DFT results

PET-MAD-S 1.6 (machine-learned potential) gives Ta3Ti2C5 (space group I4/mmm) a unit cell volume (Z = 2) of 215.4 Å³.
WC gives fcc Ca (space group No. 225) a unit cell volume (4 atoms) of 158.2 Å³ and a volume per atom of 39.54 Å³.
r2SCAN+rVV10 gives Pb3SnTe4 (space group R-3m) a unit cell volume (hexagonal axes, 24 atoms) of 810.0 Å³ and a volume per atom of 33.75 Å³.
B3LYP predicts that LiBH4 (space group No. 62) has a unit cell volume of 217.4 Å³ and a number of formula units Z of 4.
DFT (PBEsol) gives PdPt2Ni3Ge2Si (space group No. 6) a unit cell volume of 119.4 Å³, a number of formula units Z of 1 and a volume per atom of 13.26 Å³.
r2SCAN+rVV10 predicts that Sb7Te (space group No. 12) has a unit cell volume of 470.6 Å³ and a number of formula units Z of 2.
r2SCAN meta-GGA predicts that BeSiN2 (space group Pna21) has a unit cell volume of 271.4 Å³ and a number of formula units Z of 8.
r2SCAN+rVV10 gives Hg3ZnF4 (space group P21/c) a unit cell volume (32 atoms) of 514.9 Å³.
r2SCAN meta-GGA predicts that Zr6MoZn (space group No. 139) has a unit cell volume of 333.6 Å³ and a number of formula units Z of 2.
PET-OMAD-S (machine-learned potential) predicts that cubic NaTaO3 has a unit cell volume of 61.47 Å³ and a number of atoms in the cell of 5.
DFT (PBEsol) gives Ni8Zr7Ti (space group I4/mmm) a unit cell volume of 498.5 Å³ and a number of formula units Z of 2.
MACE-MPA-0 (machine-learned potential) gives Y3MnAl3Si2 (space group No. 189) a unit cell volume (Z = 1) of 173.1 Å³ and a volume per atom of 19.23 Å³.